Au1 La1 Se1 Sr1 Te2 [No. 63]; r²SCAN+rVV10; m$_{h}$* along a 0.49 m₀; hole effective mass along the b axis 0.72 m₀; m$_{h}$* along c 1.1 m₀